Simulation summary

formula & space group & system & method & remark & result \\
\hline
CdBeO$_2$ & I$\bar{4}$2d & - & r²SCAN & - & n-type DOS effective mass 0.34 m0; effective DOS N$_c$ (T = 300 K) 4.9e+18 per cm³; E$_{CB2}$ − E$_{CB1}$ 4.19 eV; effective mass (holes) 2.7 m0; density of states effective mass of holes 7.3 m0; valence-band effective DOS at room temperature 5e+20 per cm³ \\
amorphous Si$_{28.1}$Y$_{10.4}$O$_{40.6}$N$_{20.9}$ & - & - & r2SCAN with HSE06's shift & a learned potential made the glass & computed E$_{Tauc}$ 4.991 eV; refractive index at a wavelength of 633 nm 1.836 \\
ordered BaMo$_{0.5}$W$_{0.5}$O$_4$ & I$\bar{4}$ & m/n superlattice, m = 1, n = 1 & r²SCAN & - & V/N 16.8 Å3/atom \\
ordered La$_3$PTe$_{1.5}$S$_{0.5}$ & C2/m & - & r2SCAN+rVV10 & metallic, and in good metals electrons carry most of the heat & Pugh ratio (K/G) 1.81; longitudinal speed of sound 4.47 km/s; speed of sound (transverse waves) 2.53 km/s; mean sound velocity v$_m$ 2.81 km/s; characteristic Debye temperature Θ 269 K; minimum lattice thermal conductivity 0.55 W/(m K) \\
Na$_3$(H$_2$SO$_4$)(HSO$_4$)$_3$ & P1 & - & r2SCAN shifted to the HSE06 gap & - & n(0) 1.52; high-frequency dielectric constant 2.31; RI at 589 nm 1.53; static electronic birefringence 0.047; refractive-index anisotropy at 589 nm 0.048; V$_d$ 88 \\
CaMgAl$_4$ & F$\bar{4}$3m & - & MACE-MPA-0 (machine-learned potential) & - & V/N 20.1 Å3/atom \\
zinc-blende CdTe & F-43m & P on Te's site, in the growth that favours it most & r2SCAN+rVV10 with HSE06 band edges & - & formation energy at the VBM for charge state +1 1.48 eV; formation energy at the VBM for charge state 0 1.23 eV; formation energy at the VBM for charge state -1 1.30 eV \\
Mn$_4$Pd$_4$Pt$_5$ & I4/m & - & PBEsol & - & V/N 14.4 Å3/atom \\
Pt2RhSi & C2/m & - & r²SCAN & - & D(E$_F$) 0.74 per eV per atom \\
ordered Ba$_{0.5}$Sr$_{1.5}$Ge & Pmc2$_1$ & - & r2SCAN shifted to the HSE06 gap & - & n(0) 3.69; high-frequency dielectric constant 13.6; RI at 589 nm 4.12; static electronic birefringence 0.099; refractive-index anisotropy at 589 nm 0.545; optical absorption edge at 1 μm⁻¹ (direct transitions only) 0.57 eV \\
TaSi$_3$Ge$_4$ & R3m & - & rSCAN & doubtful: it includes the strain energy of another functional's geometry & ΔH$_f$ 0.33 eV/atom \\
SrAgAu$_2$Zn & I$\bar{4}$m2 & - & r²SCAN & metallic, and in good metals electrons carry most of the heat & Pugh ratio (K/G) 6.10; longitudinal speed of sound 2.96 km/s; speed of sound (transverse waves) 1.08 km/s; mean sound velocity v$_m$ 1.23 km/s; characteristic Debye temperature Θ 130 K; minimum lattice thermal conductivity 0.36 W/(m K) \\